Crystal & Space group & Method & Result \\
\hline
Mo3PtSe3STe4 & #8 & r2SCAN & unit cell volume 566.5 Å³; number of atoms in the cell 24 \\
Li2PuCl6 & P42/mnm & r2SCAN & unit cell volume 436.0 Å³; number of formula units Z 2 \\
Pb2GdTaO6 & #12 & r2SCAN & unit cell volume 293.2 Å³; number of formula units Z 2; volume per atom 14.66 Å³ \\
CrTiV3N5 & #38 & PBE & unit cell volume 174.0 Å³; number of atoms in the cell 20 \\
La5ScIn2N2 & I4/mmm & r2SCAN & unit cell volume 511.0 Å³; number of formula units Z 2 \\
defect chalcopyrite zinc indium telluride & - & r2SCAN & unit cell volume 480.8 Å³; number of atoms in the cell 14 \\
Na2MgSnS4 & P2/m & r2SCAN+rVV10 & unit cell volume (8 atoms) 159.8 Å³ \\
BiGaO3 & R3c & r2SCANh & unit cell volume (hexagonal axes, 30 atoms) 361.2 Å³ \\
Sr2NiAuP2 & #187 & HSE06 & unit cell volume (Z = 1) 129.8 Å³; volume per atom 21.63 Å³ \\
Mg4As2O9 & #165 & HSE06 & unit cell volume 292.2 Å³; number of atoms in the cell 30 \\
MgSnO3 & C2/m & PBEsol & unit cell volume (Z = 4) 246.4 Å³ \\
CaThSe2 & #166 & r2SCAN & unit cell volume (hexagonal axes) 310.0 Å³; number of formula units Z 3 \\